DFT results

r²SCAN run on SrMnAl4 (space group Pmma) finished: spontaneous magnetization = 0.25 T, spin polarization of the density of states at the Fermi level = -61 %
r2SCAN with HSE06 band edges run on mazorite (tribarium phosphate), Cl(O), 6c site (0, 0, 0.33), most favorable growth conditions for this defect (remark: further charges may be stable) finished: formation energy (charge 0, Fermi level at VBM) = 3.65 eV, formation energy (charge -1, Fermi level at VBM) = 8.21 eV
r2SCAN+rVV10 run on hexagonal SrLaPd₂Sb₂ (space group #194) finished: main component Vzz of the EFG tensor at Sr = -2.49 ×10²¹ V/m², (Vxx − Vyy)/Vzz at the Sr site = 0.00, magnitude of the Sr quadrupole coupling constant = 18.4 MHz, highest-frequency Sr NQR line = 3.07 MHz, main component Vzz of the EFG tensor at Pd = 8.54 ×10²¹ V/m², (Vxx − Vyy)/Vzz at the Pd site = 0.00
r²SCAN run on alpha-neodymium sesquisulfide finished: bulk modulus B = 80 GPa
r²SCAN run on Zr2TaC3 (space group I4/mmm), interstitial H finished: net cell magnetic moment change ΔM for one added H atom = 0.00 μ_B
r2SCAN+rVV10 run on monoclinic LiBa₂GaS₄ (space group #11) finished: bulk modulus B = 47 GPa
r²SCAN run on hexagonal La₂PtCuGe₂ (space group #187) finished: Cu 3d electron count per atom (filled states) = 9.7, occupied Cu 3d band centre relative to EF = -2.90 eV, Ge 4s electron count per atom (filled states) = 1.4, occupied Ge 4s band centre relative to EF = -8.37 eV, Ge 4p electron count per atom (filled states) = 3.2, occupied Ge 4p band centre relative to EF = -2.16 eV
TPSS run on orthorhombic V₂Cu (space group #69), (001) in-plane biaxial strain of +2.4% (remark: doubtful: the k-mesh, or the interpolation on it, may be too coarse) finished: N(E) within ~0.2 eV of EF = 0.899 states/eV per atom
r2SCAN+rVV10 run on tetragonal Pd₅SbSe₂ (space group #139) finished: absorptive part of the interband relative permittivity at 0.5 eV = 40, absorptive part of the interband relative permittivity at 0.75 eV = 27, absorptive part of the interband relative permittivity at 1 eV = 16, absorptive part of the interband relative permittivity at 1.25 eV = 18, absorptive part of the interband relative permittivity at 1.5 eV = 21, absorptive part of the interband relative permittivity at 2 eV = 26
LDA run on rhombohedral CdZn₃S₃Te (space group #160) finished: frequency of the lowest Γ-point optical mode (negative values denote imaginary frequencies) = 56.44 cm^-1
r²SCAN run on hexagonal ZrCuIn (space group #186) finished: bulk modulus B = 108 GPa
r²SCAN run on Zr4Ni3As8 (space group P-4m2) finished: density of states at the Fermi level = 0.28 per eV per atom